When Al4 In1 Sb5 (I4̄, no. 82) is calculated with GGA-PBEsol, the unit-cell volume is 602.7 Å³ and the number of formula units Z is 2.
We ran rev-vdW-DF2 on Hf1 Mo1 Te4 (P6̄m2, no. 187) and found that its unit cell volume (Z = 1) is 164.8 Å³.
We ran MACE-MPA-0 (machine-learned potential) on wüstite (FeO) and found that its unit cell volume is 88.84 Å³, its number of formula units Z is 4 and its volume per atom is 11.10 Å³.
When Ga3 La1 N6 Y2 (C2, no. 5) is calculated with GGA-PBEsol, the conventional cell volume (Z = 2) is 336.3 Å³ and the volume per atom is 14.01 Å³.
When Ca1 Co1 La1 Nb1 O6 (Pc, no. 7) is calculated with r²SCAN, the cell volume is 246.6 Å³ and the number of atoms in the cell is 20.
When Nb5 Sn1 (Cmmm, no. 65) is calculated with r²SCAN+SOC, the unit-cell volume is 222.1 Å³ and the number of formula units Z is 2.
We ran PET-OMAD-S (machine-learned potential) on Hg3 Mg1 S2 Se2 (P3m1, no. 156) and found that its conventional cell volume is 210.9 Å³, its number of atoms in the cell is 8 and its volume per atom is 26.36 Å³.
When In1 N1 O1 Zn1 (Pca2₁, no. 29) is calculated with HSE, the unit cell volume (Z = 4) is 219.4 Å³.
We ran r²SCAN on Ba3 Br2 Cl1 Sb1 (P4/mmm, no. 123) and found that its cell volume (7 atoms) is 306.7 Å³.
When LaRuGeN (P4/nmm) is calculated with r²SCAN, the unit cell volume is 139.4 Å³, the number of atoms in the cell is 8 and the volume per atom is 17.42 Å³.
We ran optB88-vdW on F5 P1 (P4/n, no. 85) and found that its volume of the unit cell is 141.0 Å³ and its number of formula units Z is 2.
We ran GGA-PBE on Cd1 Mg1 O4 Zn2 (Amm2, no. 38) and found that its unit cell volume is 224.4 Å³ and its number of atoms in the cell is 16.
We ran r²SCAN on Ir5Pd (Cmmm) and found that its unit cell volume (12 atoms) is 172.7 Å³.
We ran HSE on Ba2 O6 Ru1 Sc1 (Fm3̄m, no. 225) (remark: not the ground state) and found that its cell volume V is 533.7 Å³ and its number of atoms in the cell is 40.
When C2 Ge5 Hf3 Si4 (R3m, no. 160) is calculated with PET-OMAD-S (machine-learned potential), the unit cell volume (hexagonal axes, 42 atoms) is 774.3 Å³.
When Au5 Cu1 (P4/mmm, no. 123) is calculated with LDA, the cell volume is 94.31 Å³ and the number of formula units Z is 1.
We ran r²SCAN+SOC on Al1 Li1 Mo1 Os1 (F4̄3m, no. 216) and found that its volume of the conventional unit cell (16 atoms) is 220.2 Å³.
When I1 K1 O3 (Pmn2₁, no. 31) is calculated with GGA-PBEsol, the unit cell volume is 171.3 Å³ and the number of atoms in the cell is 10.
We ran r²SCAN on Cu6 S4 Se4 Sn1 Te1 (Imm2, no. 44) and found that its volume of the conventional unit cell (Z = 2) is 671.3 Å³.
We ran rev-vdW-DF2 on In7GaZrSe7 (P3m1) and found that its unit cell volume is 457.2 Å³, its number of atoms in the cell is 16 and its volume per atom is 28.57 Å³.
We ran r²SCAN+rVV10 on Br6 Mg1 Pb1 Sn1 (P4₂nm, no. 102) and found that its volume of the unit cell (Z = 2) is 595.1 Å³.
We ran r²SCAN+rVV10 on WAl2As4 (P21) and found that its cell volume is 1428 Å³, its number of formula units Z is 10 and its volume per atom is 20.40 Å³.
When Li(NH3)Br (Pmn21) is calculated with r²SCAN+rVV10, the cell volume V (12 atoms) is 166.3 Å³.
We ran r²SCAN on ZrSn2O6 (Pmn21) and found that its unit-cell volume (Z = 4) is 444.6 Å³.